First-principles data

Sr2GeO4 (P21/c), As on Ge's site by r2SCAN with HSE06 band edges => zero phonon line (hole capture at charge -1) 3.59 eV, relaxation energy (hole capture at charge -1) 2.01 eV, mean phonon energy (hole capture at charge -1) 38 meV, lower bound on the Huang Rhys factor (hole capture at charge -1) 52.3, emission peak if radiative (hole capture at charge -1) 1.58 eV
AlPd₂SbTi₂ (I4̄2d, No. 122), Al vacancy by r2SCAN with HSE06 band edges => zero phonon line (electron capture at charge +1) 0.44 eV, relaxation energy (electron capture at charge +1) 0.08 eV, emission peak if radiative (electron capture at charge +1) 0.36 eV, emission width at 300 K (electron capture at charge +1) 0.15 eV